Computed values

IrAl3 (P63/mmc) by r²SCAN -> mass density 7.43 g/cm³, formation energy ΔE_cp relative to the most competing phases -16 meV/atom, cohesion energy 5.22 eV/atom, total density of states (TDOS) at E_F 0.22 per eV per atom